Computed values

AlLaO<sub>6</sub>W in #149; HSE06 hybrid DFT; conventional cell volume: 114.7 Å³; number of formula units Z: 1
CsCl-type YZn; DFT (PBE); volume of the unit cell (2 atoms): 45.87 Å³; volume per atom: 22.93 Å³
CrIr<sub>3</sub> in #221; DFT (PBEsol); cell volume (Z = 1): 53.97 Å³
WAu5 in Cmmm; PET-OMat-S (machine-learned potential); conventional cell volume: 211.4 Å³; number of atoms in the cell: 12
IrNi<sub>2</sub>Pt<sub>2</sub> in #166; r2SCAN meta-GGA; unit cell volume (hexagonal axes, 15 atoms): 202.8 Å³
MnBN2 in P-6m2; DFT-LDA; unit cell volume (4 atoms): 48.47 Å³
C<sub>4</sub>Ni<sub>4</sub>Rh<sub>4</sub>Zn<sub>5</sub> in #65; DFT (PBE); volume of the conventional unit cell (34 atoms): 387.3 Å³
HfS<sub>4</sub>Si in #65; PET-OMAD-S (machine-learned potential); cell volume (12 atoms): 231.0 Å³
CrO<sub>9</sub>Zr<sub>3</sub> in #147; r2SCAN+rVV10; conventional cell volume (26 atoms): 366.1 Å³
cesium metagermanate (Cs<sub>2</sub>GeO<sub>3</sub>) in #14; r2SCAN meta-GGA; volume of the conventional unit cell: 1652 Å³; number of formula units Z: 12
CsLuN<sub>6</sub>Y<sub>2</sub>Zr<sub>2</sub> in #164; DFT (PBEsol); unit cell volume: 174.5 Å³; number of atoms in the cell: 12; volume per atom: 14.54 Å³
BaSrTi2O6 in Fm-3m; DFT (PBEsol); volume of the unit cell: 490.2 Å³; number of atoms in the cell: 40